{"compound": "Pr2Pd21P6", "space_group": "Fm-3m", "method": "r²SCAN", "remark": "4f levels left out", "calculated bandgap [eV]": 0.00}
{"compound": "SnGe2O6", "space_group": "C2/c", "system": "p-type transport", "method": "r²SCAN + spin-orbit coupling", "Seebeck coefficient S at T = 900 K and doping concentration 1e+18 cm⁻³ [uV/K]": 829, "Seebeck coefficient S at T = 900 K and doping concentration 1e+19 cm⁻³ [uV/K]": 631, "Seebeck coefficient S at T = 900 K and doping concentration 1e+20 cm⁻³ [uV/K]": 433, "Seebeck coefficient S at T = 900 K and doping concentration 1e+21 cm⁻³ [uV/K]": 240}
{"compound": "NiAs-type RhTe(10-10)/orthorhombic PtO2(100) stack", "method": "r²SCAN+rVV10", "shortest interfacial contact distance [angstrom]": 2.02, "interface dipole [eV]": -2.19}
{"compound": "Hf6NiSn2", "space_group": "P-62m", "method": "r²SCAN", "bulk modulus B [GPa]": 129}
{"compound": "TlSrPO4", "space_group": "P21/m", "method": "r²SCAN+rVV10", "me* along b [m_0]": 0.75, "electron effective mass along a direction 4° from [100] [m_0]": 0.89, "electron effective mass in a direction tilted 4 degrees from the perpendicular to the ab plane [m_0]": 1.7}
{"compound": "Y5Bi4Se", "space_group": "I4/m", "system": "(110) face, outermost layer YBi, subsurface YBi", "method": "r²SCAN+rVV10", "WF [eV]": 3.72}
{"compound": "tetragonal ZrAl3(001)/α-CaF2(111) stack", "method": "r²SCAN+rVV10", "shortest interfacial contact distance [angstrom]": 2.21, "interface dipole [eV]": 1.61}
{"compound": "In2SbP", "space_group": "P-4m2", "method": "HSE06", "ion-clamped dielectric constant": 11.9, "n": 3.45, "refractive index anisotropy (Δn)": 0.012, "reflectance R (hν < Eg)": 0.303, "high-frequency polarizability α∞ [Å³ per formula unit]": 22.3}
{"compound": "Fe6CdSi", "space_group": "R-3m", "method": "PBEsol", "enthalpy of formation [eV/atom]": 0.02}
{"compound": "K2Na2SSe", "space_group": "P4mm", "method": "PBEsol", "average high-frequency dielectric constant": 3.783, "isotropically averaged refractive index n(λ → ∞)": 1.945, "birefringence (ne − no)": -0.005}
{"compound": "BaCuInSn2", "space_group": "Imm2", "method": "PET-MAD-S 1.6 (machine-learned potential)", "remark": "without LO-TO splitting", "highest phonon wavenumber at q = 0 (without LO–TO splitting) [1/cm]": 175}
{"compound": "BaAl4Sb2O12", "space_group": "I4/m", "method": "HSE06", "calculated bandgap [eV]": 5.46}
{"compound": "HfTiMoPd", "space_group": "P4mm", "system": "(110) face, thickness t = 9.1 Å", "method": "PBEsol", "WF [eV]": 4.36}
{"compound": "L12 FePt3", "system": "-1.6% equibiaxial strain in (001)", "method": "PBEsol+SOC", "remark": "not the ground state", "N(E) within ~0.2 eV of EF [states/eV per atom]": 1.139, "maximum local spin moment [Bohr magnetons]": 3.135, "maximum absolute site-resolved orbital moment m_orb [Bohr magnetons]": 0.079, "experimental value": "unstrained FePt3 (Cu3Au type, Pm-3m): ordered moment 3.3 μB (for Fe, atomically ordered, neutron diffraction)"}
{"compound": "LaNi8P5", "space_group": "Pmmn", "method": "r²SCAN", "La 5d projected DOS at the Fermi level (states/eV per La atom)": 0.56, "La 4f projected DOS at the Fermi level (states/eV per La atom)": 0.17, "Ni 3d projected DOS at the Fermi level (states/eV per Ni atom)": 0.56, "P 3p projected DOS at the Fermi level (states/eV per P atom)": 0.35}
{"compound": "Er3CuAl3Ge2", "space_group": "P-62m", "method": "r²SCAN", "bulk modulus B [GPa]": 94}
{"compound": "Ni9S8", "space_group": "C222", "method": "r²SCAN", "Ni 3d projected DOS at the Fermi level (states/eV per Ni atom)": 0.71, "S 3p projected DOS at the Fermi level (states/eV per S atom)": 0.41}
{"compound": "Cd2P2O7", "space_group": "P-1", "system": "electron carriers", "method": "r²SCAN + spin-orbit coupling", "Seebeck coefficient S at T = 600 K and doping concentration 1e+18 cm⁻³ [uV/K]": -477, "Seebeck coefficient S at T = 600 K and doping concentration 1e+19 cm⁻³ [uV/K]": -282, "Seebeck coefficient S at T = 600 K and doping concentration 1e+20 cm⁻³ [uV/K]": -112}
{"compound": "AgPd2(PO4)2", "space_group": "Fddd", "method": "r²SCAN", "principal component of the electric field gradient at the silver site [×10²¹ V/m²]": 5.81, "ηQ(Ag)": 0.99, "principal component of the electric field gradient at the phosphorus site [×10²¹ V/m²]": 1.73, "ηQ(P)": 0.68}
{"compound": "interface between Pt(001) and trigonal boria-structured B2O3(01−11)", "method": "r²SCAN+rVV10", "interface distance d_int [angstrom]": 2.56}
{"compound": "FeCo4Pt", "space_group": "Amm2", "method": "r²SCAN", "magnetic moment [Bohr magnetons per atom]": 1.77}
{"compound": "MgAl2HfO6", "space_group": "R3", "method": "MACE-MPA-0 (machine-learned potential)", "elastic modulus C44 [GPa]": 85.98, "polycrystalline Poisson's ratio ν (Hill average)": 0.266, "polycrystalline longitudinal sound velocity [km/s]": 7.060, "speed of sound (shear waves, polycrystal) [km/s]": 3.984, "Debye temperature from elastic wave velocities [K]": 612.5}
{"compound": "TiSn9O20", "space_group": "C2/m", "system": "Al-for-Sn substitution (Al_{Sn}), 2c position, (x, y, z) = (0, 0, 0.5), growth chemical potentials minimizing the defect's E_form", "method": "r²SCAN with HSE06 band edges", "remark": "further charges may be stable", "defect formation energy of the 0 charge state for EF at the valence band edge [eV]": 1.95, "defect formation energy of the -1 charge state for EF at the valence band edge [eV]": 2.85}
{"compound": "cubic Laves phase PuNi2", "space_group": "Fd-3m", "method": "r²SCAN", "average Bader charge of Pu [e]": 0.96, "average Bader charge of Ni [e]": -0.48}